Q: What does r²SCAN give for TiNbO4 [I-4m2]?
A: The net magnetic moment is 0.76 μB per formula unit.

Q: What does r2SCAN+U give for Ba2FeF6 [Cmce]?
A: The magnetic moment is 4.00 μB/formula unit.

Q: What does r²SCAN give for NaCu3Mn4O12 [Im-3]?
A: The net moment is 10.0 μB/formula unit.

Q: What does r²SCAN give for Sc3TeS [P2_1/m]?
A: The total magnetic moment per formula unit is 0.00 μB.

Task: estimate the r²SCAN result for BaAc2O4 [I-42d].
Answer: magnetic moment 0.00 μB/formula unit

Task: estimate the HSE06 result for LaTiO2N [I212121].
Answer: magnetic moment 0.00 μB per formula unit

Q: What does r²SCAN give for RbZr2N3 [P-3m1]?
A: The total magnetic moment is 0.00 μB per formula unit.

Task: estimate the r²SCAN result for FeNiPt2 [I4/mmm].
Answer: net magnetic moment 4.95 μB/formula unit

Task: estimate the r²SCAN result for BaSrCa5Bi2SiO6 [Cmcm].
Answer: total spin moment 0.00 μB/formula unit

Task: estimate the r2SCAN+rVV10 result for BaSi2-type barium digermanide.
Answer: net moment 0.00 μB per formula unit

Task: estimate the HSE06 result for Y3CuSiS7 [P6_3].
Answer: magnetic moment per formula unit 0.00 μB

Task: estimate the TM result for Fe3W [Pm-3m] (remark: another spin order may be lower).
Answer: net magnetic moment per formula unit 2.03 μB

Task: estimate the r²SCAN result for RbMn3VO9 [P-6c2] (remark: another spin order may be lower).
Answer: magnetic moment 9.00 μB/formula unit

Task: estimate the r²SCAN result for Co3Ni [Pm-3m].
Answer: total spin moment 6.26 μB/formula unit

Task: estimate the r²SCAN result for Nb5Rh6Sb6 [Cm].
Answer: total magnetic moment 0.00 μB/formula unit

Q: What does PBE give for V3Pd6Ni6Al [P-6m2] (remark: another spin order may be lower)?
A: The magnetic moment is 0.72 μB/formula unit.